Simulation summary

- RbLiGa2Br8 (R-3): r2SCAN+rVV10 valence-band hole effective mass within the ab plane 5.0 m_0, m*_h,∥c 7.6 m_0
- alpha-TiCr2, +1% uniaxial strain along [111]: GGA-PBEsol softest optical mode frequency at q = 0 (negative if unstable) 232.8 cm^-1
- SnWO4 (Pnna): r²SCAN energy separation between the two highest valence bands 0.00 eV
- HfO2–Al2O3–ZrO2 glass (69.5 mol% HfO2, 22 mol% Al2O3, 8.5 mol% ZrO2): r2SCAN+rVV10 (remark: a learned potential made the glass; this method failed its lab check; its conductivities tend to be low) κ_AF at room temperature 0.877 W/(m·K), 300 K thermal diffusivity 0.349 mm²/s
- ScHfN2 (R-3m), spin-orbit: if heavy: Ziman's formula (on r2SCAN's electron-phonon coupling, with PBEsol's spin-orbit correction) temperature coefficient of the phonon-limited resistivity at room temperature (r2SCAN, with any spin-orbit correction) 0.476 % per K
- SrCo2GeP (I4mm): r²SCAN C11 192 GPa, C12 53.5 GPa, C13 61.5 GPa, C33 89.9 GPa, C44 53.6 GPa, C66 82.5 GPa
- CsBeBrCl2 (Cc), +2.4% uniaxial strain along [100], other dimensions held: r²SCAN energy difference ΔE with respect to the unstrained lattice 1.304 meV per atom, σ_uniaxial (tensile > 0) 0.531 GPa
- Cu4FeGe2S7 (C2): r2SCAN and PBEsol+U C46 -2.2 GPa
- PbAt2 (P63mc), nanosheet, 2 layers: r2SCAN+rVV10 harmonic mean of the directional hole effective masses 1.166 m_0
- Sc3Pt2Zn (P-3m1): r²SCAN K/μ 3.27, longitudinal sound velocity 4.29 km/s, transverse speed of sound 2.00 km/s, Debye-averaged speed of sound 2.25 km/s, Debye characteristic temperature 256 K, minimum lattice contribution to the thermal conductivity 0.67 W/(m·K)
- sinoite (Si2N2O), H-F pair (H_{i}–F_{O}): HSE (remark: the host may rearrange around F_O–H_i(0)) binding energy E_b ((F_{O}–H_{i})^0 formed from F_{O}^+ + H_{i}^-, positive means attraction) 2.87 eV
- amorphous ZrO2, interstitial H, mean over sites: HSE (remark: this method failed its lab check; a learned potential made the glass; only 1 of 12 sites gave a value) U_eff = E(q+1) + E(q−1) − 2E(q) at q = 0 -0.89 eV
- Cd4SnSb (P4/mmm): MACE-MPA-0 (machine-learned potential) V/N 28.6 Å^3/atom
- Sn2VCl6 (P21/c): r2SCAN+U+rVV10 shifted to the HSE06 gap refractive index n_b at 589 nm 2.10, refractive index (589 nm, 18° from c) 2.14, RI at 589 nm (vibration direction 17° from a) 2.15
- Na2HgO2(001) [I4/mmm]/GaSe(0001) [P-6m2] heterostructure: r2SCAN+rVV10 with HSE06 band edges VBO (Na2HgO2 − GaSe) 0.788 eV, CBO (Na2HgO2 − GaSe) 1.80 eV
- WRu3 (P-6m2), (10-10) surface, top layer WRu, then 2 Ru: r²SCAN workfunction 4.63 eV